Computed values

NiPtP amorphous alloy (atomic ratio Ni:Pt:P = 44:31:25) by r²SCAN (remark: a learned potential made the glass; this method failed its lab check) → total thermal conductivity at 300 K 5.46 W/(m K), electronic thermal conductivity at 300 K 5.01 W/(m K), vibrational thermal conductivity at 300 K 0.45 W/(m K)